1. VW2N3 (R32): HSE12 theoretical VBM–CBM gap 0.00 eV
2. trigonal WMo2AlN4 (tungsten molybdenum aluminum nitride) (P3m1, #156): HISS+SOC theoretical VBM–CBM gap 0.00 eV
3. orthorhombic Al3InP3Sb (Pmm2, #25): evGW0@r2SCAN theoretical VBM–CBM gap 1.68 eV
4. rhombohedral CrGeTe3 (R-3, #148): DFT-r2SCAN theoretical VBM–CBM gap 0.60 eV [observed: band gap = 0.6 eV (indirect, approximate)]
5. rhombohedral CdMg3Se2Te2 (R3m, #160), at 2 GPa: DFT-HSE06 theoretical VBM–CBM gap 2.24 eV
6. AgTlTe (Pnma): B1WC theoretical VBM–CBM gap 1.29 eV
7. NaCeO(AsO4) (C2/c): DFT-HSE06 theoretical VBM–CBM gap 4.05 eV
8. trigonal CaInGaF6 (calcium indium gallium fluoride) (P312, #149): DFT-HSE06 theoretical VBM–CBM gap 4.84 eV